First-principles data

1. CaYAs2 (space group R-3m): DFT-r2SCAN unit cell volume (hexagonal axes) 309.4 Å³, number of formula units Z 3
2. cubic CaSiO3 perovskite: rigid-ion Morse (force field) unit cell volume (Z = 1) 48.31 Å³
3. GaAgSeTe (space group Fmmm): DFT-PBE unit cell volume 794.5 Å³, number of formula units Z 8, volume per atom 24.83 Å³
4. CaLi6Br8 (space group Fm-3m): DFT-r2SCAN unit cell volume (Z = 4) 1383 Å³, volume per atom 23.05 Å³
5. CdPbSe2 (space group P4/mmm): PET-OMat-S (machine-learned potential) unit cell volume (4 atoms) 108.2 Å³, volume per atom 27.04 Å³
6. R8 Si: SCC-DFTB (tight binding) unit cell volume (hexagonal axes) 435.9 Å³, number of atoms in the cell 24
7. Al8La5 (space group Immm): DFT-r2SCAN unit cell volume (26 atoms) 704.6 Å³
8. MoGa31Sn7Sb16Te8Se (space group Cm): r2SCAN+rVV10 unit cell volume (128 atoms) 3706 Å³
9. chalcopyrite CdGeAs2: DFT-PBEsol unit cell volume 399.4 Å³, number of formula units Z 4
10. Zr2Ca2N2S3 (space group C2/m): DFT-r2SCAN unit cell volume (Z = 2) 356.0 Å³, volume per atom 19.78 Å³
11. Cm2(CN2)NCl (space group Cmmm): DFT-r2SCAN unit cell volume 465.4 Å³, number of atoms in the cell 28
12. PdCoSi4 (space group P4/mmm): DFT-r2SCAN unit cell volume (6 atoms) 84.09 Å³, volume per atom 14.01 Å³
13. RuAg2TlBr8 (space group P2/m): r2SCAN+rVV10 unit cell volume (12 atoms) 330.7 Å³
14. VNbF6 (space group Fm-3m): DFT-r2SCAN (remark: not the ground state) unit cell volume (Z = 4) 521.1 Å³, volume per atom 16.29 Å³
15. HgBa2As2 (space group Cmc21): DFT-HSE06 unit cell volume 653.0 Å³, number of formula units Z 4
16. TaNb2CN2 (space group C2): PET-OMat-S (machine-learned potential) unit cell volume 134.9 Å³, number of atoms in the cell 12, volume per atom 11.24 Å³
17. AuCuGd2Ge2 (space group Cm): DFT-r2SCAN unit cell volume (24 atoms) 492.2 Å³
18. β-MoSi2 (space group P6222): DFT-PBEsol unit cell volume (Z = 3) 119.4 Å³
19. Li5AsSe4Br2 (space group Amm2): r2SCAN+rVV10 unit cell volume 533.0 Å³, number of formula units Z 2
20. B27 TiSi: DFT-PBEsol unit cell volume (Z = 4) 116.0 Å³
21. InBAsSb (space group P3m1): PET-MAD-S 1.6 (machine-learned potential) unit cell volume (Z = 1) 91.87 Å³
22. ZnGeSi2N4 (space group I-4): DFT-r2SCAN unit cell volume (Z = 2) 179.8 Å³, volume per atom 11.24 Å³
23. Fe3TiB4 (space group Pm): MACE-MPA-0 (machine-learned potential) unit cell volume 67.48 Å³, number of formula units Z 1
24. CaY2AlO (space group P4/mmm): LAK unit cell volume (Z = 1) 109.4 Å³